HgNaKBr4 (P21/m, #11) was studied in r2SCAN+rVV10, where its mean Bader basin volume (K) equals 22.2 Å³, its mean Bader basin volume (Na) equals 10.6 Å³, its mean Bader basin volume (Hg) equals 24.7 Å³ and its mean Bader basin volume (Br) equals 41.2 Å³.
Within r²SCAN, CuIrRhSi (F-43m, #216) is found to have a mean Bader basin volume (Rh) of 14.5 Å³, a mean Bader basin volume (Ir) of 17.3 Å³, a mean Bader basin volume (Cu) of 9.2 Å³ and a mean Bader basin volume (Si) of 9.3 Å³.
Within r²SCAN, Ca5V3O13 (P63/m) is found to have a mean Bader basin volume (Ca) of 12.2 Å³, a mean Bader basin volume (V) of 7.4 Å³ and a mean Bader basin volume (O) of 16.0 Å³.
Within r²SCAN, Ga6HfY (P4/mmm, #123) is found to have a mean Bader basin volume (Y) of 14.8 Å³, a mean Bader basin volume (Hf) of 15.3 Å³ and a mean Bader basin volume (Ga) of 18.9 Å³.
Within r2SCAN+U, Co3Fe4P6O24 (P-1, #2) is found to have a mean Bader basin volume (Co) of 10.2 Å³, a mean Bader basin volume (Fe) of 7.7 Å³, a mean Bader basin volume (P) of 2.7 Å³ and a mean Bader basin volume (O) of 13.7 Å³.
Cs2TeS2 (Cmc21, #36) was studied in r2SCAN+rVV10, where its mean Bader basin volume (Cs) equals 37.6 Å³, its mean Bader basin volume (Te) equals 35.6 Å³ and its mean Bader basin volume (S) equals 33.5 Å³.
Within r²SCAN, ZnRh2Zr3 (P4/mmm, #123) is found to have a mean Bader basin volume (Zr) of 14.5 Å³, a mean Bader basin volume (Rh) of 22.2 Å³ and a mean Bader basin volume (Zn) of 19.3 Å³.
Within r²SCAN, Ba9In4N (I4/m) is found to have a mean Bader basin volume (Ba) of 35.8 Å³, a mean Bader basin volume (In) of 62.5 Å³ and a mean Bader basin volume (N) of 20.1 Å³.
CrSbBr6 (C2, #5) was studied in r2SCAN+U+rVV10, where its mean Bader basin volume (Cr) equals 10.2 Å³, its mean Bader basin volume (Sb) equals 20.3 Å³ and its mean Bader basin volume (Br) equals 35.3 Å³.
Li2ClF (P4/nmm, #129) was studied in r²SCAN, where its mean Bader basin volume (Li) equals 3.3 Å³, its mean Bader basin volume (Cl) equals 29.8 Å³ and its mean Bader basin volume (F) equals 14.6 Å³.
Rb2KPbF8 (P2/m) was studied in r²SCAN, where its mean Bader basin volume (Rb) equals 25.9 Å³, its mean Bader basin volume (K) equals 19.9 Å³, its mean Bader basin volume (Pb) equals 13.2 Å³ and its mean Bader basin volume (F) equals 17.0 Å³.
Ga5Pd2Sr (Immm, #71) was studied in r²SCAN, where its mean Bader basin volume (Sr) equals 19.0 Å³, its mean Bader basin volume (Pd) equals 21.6 Å³ and its mean Bader basin volume (Ga) equals 17.6 Å³.
Within r2SCAN+rVV10, GaS (C2/m, #12) is found to have a mean Bader basin volume (Ga) of 15.1 Å³ and a mean Bader basin volume (S) of 28.4 Å³.
Within r²SCAN, MgNi4Zn8 (I4/mmm) is found to have a mean Bader basin volume (Mg) of 6.3 Å³, a mean Bader basin volume (Ni) of 13.4 Å³ and a mean Bader basin volume (Zn) of 14.3 Å³.
Sn2AgZr (P4/nmm, #129) was studied in r²SCAN, where its mean Bader basin volume (Zr) equals 16.7 Å³, its mean Bader basin volume (Ag) equals 19.6 Å³ and its mean Bader basin volume (Sn) equals 25.0 Å³.
Within r²SCAN, Cu2Pd3Sr3 (Cmcm, #63) is found to have a mean Bader basin volume (Sr) of 19.7 Å³, a mean Bader basin volume (Pd) of 28.3 Å³ and a mean Bader basin volume (Cu) of 19.1 Å³.